PET-OMAD-S (machine-learned potential) gives orthorhombic Zn3K2P2Br2 [Ima2] (remark: doubtful) a volume of the conventional unit cell of 942.8 Å³ and a number of formula units Z of 4.
MACE-MPA-0 (machine-learned potential) gives trigonal AlGa5B2N8 [P3m1] a volume of the conventional unit cell (16 atoms) of 161.2 Å³.
PET-OMat-S (machine-learned potential) gives InW [Pm-3m] a volume of the conventional unit cell (2 atoms) of 36.68 Å³.
r²SCAN predicts that monoclinic ZnNa2O2 [P21/c] has a volume of the conventional unit cell (20 atoms) of 261.0 Å³ and a volume per atom of 13.05 Å³.
PBE+SOC gives hexagonal HfSiC2 [P63mc] a volume of the conventional unit cell (Z = 2) of 106.3 Å³.
PET-OMat-S (machine-learned potential) gives hexagonal HfScSi [P63/mmc] a volume of the conventional unit cell (Z = 2) of 111.5 Å³.
MACE-MPA-0 (machine-learned potential) predicts that monoclinic ZnHg3Se2TeS [Pm] has a volume of the conventional unit cell of 236.4 Å³, a number of atoms in the cell of 8 and a volume per atom of 29.55 Å³.
PET-MAD-S 1.6 (machine-learned potential) gives trigonal AlInSrF6 [P312] a volume of the conventional unit cell of 159.1 Å³, a number of formula units Z of 1 and a volume per atom of 17.68 Å³.
r²SCAN predicts that NaHf3O6 [Cm] has a volume of the conventional unit cell of 248.0 Å³, a number of formula units Z of 2 and a volume per atom of 12.40 Å³.
r²SCAN predicts that B2 TiRu has a volume of the conventional unit cell (2 atoms) of 28.95 Å³.
r²SCAN predicts that monoclinic SrBa5O6 [C2/m] has a volume of the conventional unit cell of 494.2 Å³ and a number of formula units Z of 2.
GGA-PBEsol gives rhombohedral ordered Mg0.4Zn0.6S [R3m] a volume of the conventional unit cell (hexagonal axes, 30 atoms) of 614.9 Å³ and a volume per atom of 20.50 Å³.